Simulation summary

NaTi2Ge2NOF18 (space group P1, No. 1) was studied in r2SCAN, where its conventional cell volume equals 331.0 Å³ and its number of formula units Z equals 1.

Within r2SCAN+rVV10, YZrGe2 (space group Amm2, No. 38) is found to have a conventional cell volume of 163.4 Å³ and a number of formula units Z of 2.

Within MACE-MPA-0 (machine-learned potential), Zr3Ni4 (space group I4/mmm, No. 139) is found to have a conventional cell volume (Z = 2) of 222.2 Å³ and a volume per atom of 15.87 Å³.

Sc2Ag3Sb3 (space group R3c, No. 161) was studied in r2SCAN, where its conventional cell volume (hexagonal axes, 48 atoms) equals 1148 Å³ and its volume per atom equals 23.92 Å³.

Within PBE, Cs2Ge2Cl3Br3 (space group P-4m2, No. 115) is found to have a conventional cell volume of 331.8 Å³, a number of formula units Z of 1 and a volume per atom of 33.18 Å³.

Mg6LaZr (space group P4/mmm, No. 123) was studied in r2SCAN-L, where its conventional cell volume equals 188.8 Å³, its number of atoms in the cell equals 8 and its volume per atom equals 23.60 Å³.

Sr3Sc2O5F2 (space group I4/mmm, No. 139) was studied in HSE06, where its conventional cell volume (Z = 2) equals 350.9 Å³.

Within r2SCAN, Y2Sc3Rh2 (space group C2/c, No. 15) is found to have a conventional cell volume (28 atoms) of 644.8 Å³.

Within r2SCAN, CdZnSi2P4 (space group I-4, No. 82) is found to have a conventional cell volume of 321.1 Å³ and a number of formula units Z of 2.

CaCu3GeTc3O12 (space group R-3, No. 148) was studied in r2SCAN+U, where its conventional cell volume (hexagonal axes) equals 616.8 Å³ and its number of formula units Z equals 3.

Within N12, RuAl3 (space group C2/c, No. 15) is found to have a conventional cell volume (16 atoms) of 239.1 Å³ and a volume per atom of 14.95 Å³.

TaV2C2Si (space group P3m1, No. 156) was studied in PET-OMat-S (machine-learned potential), where its conventional cell volume (Z = 2) equals 137.2 Å³.

Ga4SnS7 (space group Pc) was studied in revPBE, where its conventional cell volume equals 613.7 Å³ and its number of formula units Z equals 2.

Hg3O2(SO4) (space group R3m, No. 160) was studied in r2SCAN+rVV10, where its conventional cell volume (hexagonal axes) equals 445.2 Å³ and its number of formula units Z equals 3.

Hf3ZrS8 (space group P2/m, No. 10) was studied in MACE-MPA-0+D3(BJ) (machine-learned potential), where its conventional cell volume equals 260.2 Å³ and its number of atoms in the cell equals 12.

AgCuCdSiSe4 (space group Pc, No. 7) was studied in r2SCAN+rVV10, where its conventional cell volume equals 377.4 Å³ and its number of formula units Z equals 2.

β-Sn3N4 was studied in PBE, where its conventional cell volume equals 240.0 Å³, its number of formula units Z equals 2 and its volume per atom equals 17.14 Å³.

Ni3HgAl2 (space group P4/mmm, No. 123) was studied in r2SCAN, where its conventional cell volume equals 77.46 Å³ and its number of formula units Z equals 1.

Hg6SeTe5 (space group P3m1, No. 156) was studied in Stillinger-Weber (force field), where its conventional cell volume equals 392.7 Å³, its number of atoms in the cell equals 12 and its volume per atom equals 32.72 Å³.

Within PBEsol, VRuO3 (space group R32, No. 155) is found to have a conventional cell volume (hexagonal axes) of 290.3 Å³ and a number of formula units Z of 6.

Within GFN1-xTB (tight binding), Ga4As3Sb (space group Pmm2, No. 25) is found to have a conventional cell volume of 202.0 Å³ and a number of atoms in the cell of 8.

luberoite (Pt5Se4) was studied in r2SCAN, where its conventional cell volume equals 338.0 Å³, its number of atoms in the cell equals 18 and its volume per atom equals 18.78 Å³.

Within r2SCAN+rVV10, tetradymite-type Sb2SeTe2 is found to have a conventional cell volume (hexagonal axes, Z = 3) of 465.7 Å³ and a volume per atom of 31.05 Å³.

Within MACE-MPA-0 (machine-learned potential), NaPF6 (space group Fm-3m, No. 225) is found to have a conventional cell volume of 494.5 Å³ and a number of atoms in the cell of 32.